| Crystal | Symmetry | Functional | Result |
|---|---|---|---|
| Y5BiSe4 | C2/m, monoclinic | r2SCAN+rVV10 | electronic density of states N(EF) with SO coupling 0.48 per eV per atom |
| Ti4GeC3 MAX phase | - | DFT-r2SCAN | λep 0.30; percentage of the electron-phonon coupling constant λ from the three lowest branches 14 %; superconducting transition temperature 0.00 K; superconducting Tc from anisotropic theory 0.00 K; renormalized Sommerfeld coefficient γ0(1 + λep) 7.7 mJ/(K² mol of formula units); total density of states at EF (spin up + spin down) 0.32 per eV per atom |